First-principles data

Compound; Space group; Method; Result
MgAg3Ga3; R-3; DFT (PBEsol); "unit-cell volume (hexagonal axes) 789.0 Å³; number of formula units Z 6"
CdPbO2; P4mm; rVV10; "unit cell volume 222.5 Å³; number of formula units Z 3; volume per atom 18.54 Å³"
Ba2ZnGe2O7; P-42_1m; r2SCAN meta-GGA; unit cell volume (Z = 2) 390.0 Å³
Si2GeC; P-4m2; r2SCAN meta-GGA; "volume of the unit cell 60.25 Å³; number of formula units Z 1"